DFT results

With r2SCAN, we obtain for Al2BeSe4 in I-4 an electron DOS mass mde of 0.46 mₑ, an effective density of states at the conduction band edge at room temperature of 7.7e+18 per cm³, a splitting between the lowest and second-lowest conduction bands of 0.00 eV, an effective mass of a hole (m*h) of 0.88 mₑ, a valence-band density-of-states effective mass of 4.4 mₑ and a Nv at room temperature of 2.3e+20 per cm³.
Calculations on C16H12CoO6 in P21/c with r2SCAN+rVV10 yield an electron DOS mass mde of 5.4 mₑ, an effective density of states at the conduction band edge at room temperature of 3.2e+20 per cm³, an energy separation to the next conduction band of the same spin of 0.10 eV, a valence-band density-of-states effective mass of 16 mₑ, a Nv at room temperature of 1.7e+21 per cm³ and a VB1–VB2 splitting in the spin channel of the VBM of 0.18 eV.
Calculations on Mg31NiO32 in Pm-3m with r2SCAN+U yield an electron DOS mass mde of 18 mₑ, an effective density of states at the conduction band edge at room temperature of 1.8e+21 per cm³, an energy separation to the next conduction band of the same spin of 0.00 eV, an exchange splitting between the conduction band minima of the two spin channels of 0.84 eV, an effective mass of a hole (m*h) of 6.2 mₑ and a valence-band density-of-states effective mass of 6.1 mₑ.
With r2SCAN+rVV10, we obtain for NaTlSrCl6 in P-31c an electron DOS mass mde of 1.2 mₑ, an effective density of states at the conduction band edge at room temperature of 3.2e+19 per cm³, a splitting between the lowest and second-lowest conduction bands of 0.17 eV, an effective mass of a hole (m*h) of 4.2 mₑ, a valence-band density-of-states effective mass of 8.3 mₑ and a Nv at room temperature of 6e+20 per cm³.
With r2SCAN, we obtain for Ba2Zn2As2O in P63/mmc an electron DOS mass mde of 0.099 mₑ, an effective density of states at the conduction band edge at room temperature of 7.8e+17 per cm³, a splitting between the lowest and second-lowest conduction bands of 0.21 eV, an effective mass of a hole (m*h) of 0.47 mₑ, a valence-band density-of-states effective mass of 0.78 mₑ and a Nv at room temperature of 1.7e+19 per cm³.
Calculations on AsClF2 in Ama2 with r2SCAN+rVV10 yield an electron DOS mass mde of 0.95 mₑ, an effective density of states at the conduction band edge at room temperature of 2.3e+19 per cm³, a splitting between the lowest and second-lowest conduction bands of 0.28 eV, an effective mass of a hole (m*h) of 3.3 mₑ, a valence-band density-of-states effective mass of 5.5 mₑ and a Nv at room temperature of 3.2e+20 per cm³.
With r2SCAN+U, we obtain for CoF2O3W in Cmcm an electron DOS mass mde of 2.7 mₑ, an effective density of states at the conduction band edge at room temperature of 1.1e+20 per cm³, an energy separation to the next conduction band of the same spin of 0.02 eV, an effective mass of a hole (m*h) of 8.4 mₑ, a valence-band density-of-states effective mass of 10 mₑ and a Nv at room temperature of 8.3e+20 per cm³.
With r2SCAN+U+rVV10, we obtain for CsCr(NH3)6(ClO4)2Cl2 in R-3 an electron DOS mass mde of 12 mₑ, an effective density of states at the conduction band edge at room temperature of 9.8e+20 per cm³, an energy separation to the next conduction band of the same spin of 0.01 eV, an exchange splitting between the conduction band minima of the two spin channels of 0.28 eV, an effective mass of a hole (m*h) of 11 mₑ and a valence-band density-of-states effective mass of 13 mₑ.
Calculations on HgI6Li2Mg in R3 with r2SCAN+rVV10 yield an electron DOS mass mde of 2.9 mₑ, an effective density of states at the conduction band edge at room temperature of 1.2e+20 per cm³, a splitting between the lowest and second-lowest conduction bands of 1.92 eV, an effective mass of a hole (m*h) of 1.2 mₑ, a valence-band density-of-states effective mass of 1.9 mₑ and a Nv at room temperature of 6.3e+19 per cm³.
With r2SCAN+rVV10, we obtain for AuAl5Te8 in P-42m an electron DOS mass mde of 0.63 mₑ, an effective density of states at the conduction band edge at room temperature of 1.3e+19 per cm³, a splitting between the lowest and second-lowest conduction bands of 0.00 eV, an effective mass of a hole (m*h) of 0.76 mₑ, a valence-band density-of-states effective mass of 2.6 mₑ and a Nv at room temperature of 1.1e+20 per cm³.
Calculations on Br4O3Pa2 in C2/m with r2SCAN+rVV10 yield an electron DOS mass mde of 20 mₑ, an effective density of states at the conduction band edge at room temperature of 2.3e+21 per cm³, a splitting between the lowest and second-lowest conduction bands of 0.00 eV, an effective mass of a hole (m*h) of 1.1 mₑ, a valence-band density-of-states effective mass of 1.8 mₑ and a Nv at room temperature of 6.3e+19 per cm³.
With r2SCAN, we obtain for K3Cm(PO4)2 in P21/m an electron DOS mass mde of 23 mₑ, an effective density of states at the conduction band edge at room temperature of 2.7e+21 per cm³, an energy separation to the next conduction band of the same spin of 0.02 eV, an effective mass of a hole (m*h) of 13 mₑ, a valence-band density-of-states effective mass of 14 mₑ and a Nv at room temperature of 1.3e+21 per cm³.
With r2SCAN+rVV10, we obtain for RbTl(SeH)2 in I4/m an electron DOS mass mde of 0.25 mₑ, an effective density of states at the conduction band edge at room temperature of 3.1e+18 per cm³, a splitting between the lowest and second-lowest conduction bands of 0.83 eV, an effective mass of a hole (m*h) of 0.77 mₑ, a valence-band density-of-states effective mass of 0.72 mₑ and a Nv at room temperature of 1.5e+19 per cm³.
With r2SCAN, we obtain for CuPt2S4 in P2/m an electron DOS mass mde of 0.34 mₑ, an effective density of states at the conduction band edge at room temperature of 4.9e+18 per cm³, a splitting between the lowest and second-lowest conduction bands of 0.16 eV, an effective mass of a hole (m*h) of 0.77 mₑ, a valence-band density-of-states effective mass of 0.97 mₑ and a Nv at room temperature of 2.4e+19 per cm³.
Calculations on Cs3MnO3 in P-1 with r2SCAN yield an electron DOS mass mde of 2.7 mₑ, an effective density of states at the conduction band edge at room temperature of 1.1e+20 per cm³, an energy separation to the next conduction band of the same spin of 0.09 eV, an effective mass of a hole (m*h) of 17 mₑ, a valence-band density-of-states effective mass of 12 mₑ and a Nv at room temperature of 1e+21 per cm³.
Calculations on CoCr4GaS8 in F-43m with r2SCAN yield an electron DOS mass mde of 0.94 mₑ, an effective density of states at the conduction band edge at room temperature of 2.3e+19 per cm³, an energy separation to the next conduction band of the same spin of 0.39 eV, an effective mass of a hole (m*h) of 3.7 mₑ, a valence-band density-of-states effective mass of 6.1 mₑ and a Nv at room temperature of 3.8e+20 per cm³.